First-principles data

Within r²SCAN+rVV10, Cu2MgI4 [P-42m] is found to have an energy above the convex hull of 56 meV/atom, a cohesive energy of 2.85 eV/atom, a volumetric mass density of 4.93 g/cc and an E_form (SOC) of -0.562 eV/atom.

Within r²SCAN, rhombohedral Gd3YO6 [R-3, No. 148] is found to have an average frequency weighted by the Gd partial VDOS of 143 cm⁻¹, an average frequency weighted by the Y partial VDOS of 203 cm⁻¹ and an average frequency weighted by the O partial VDOS of 386 cm⁻¹.

Within r²SCAN, tetragonal BaAlGeF [P4/nmm, No. 129] (T/K = 300) is found to have a κ_lat of 5.9 W/m·K, a monoisotopic lattice thermal conductivity of 6.1 W/m·K, a lattice thermal conductivity of a polycrystal with 100 nm grains of 4.1 W/m·K, a lattice thermal diffusivity αL of 3.4 mm²/s, a CV per unit volume of 1.75 MJ/(m³ K) and a heat-capacity-weighted anharmonic linewidth-to-frequency ratio in percent of 1.3.

Within OFR2, Ti3RuCu4 [P4/mmm] is found to have a D(E) averaged from about 0.2 eV below to about 0.2 eV above EF of 0.436 states/eV per atom, a spin polarization P close to the Fermi level of 1.96 % and a maximum local spin moment of 0.351 μ_B.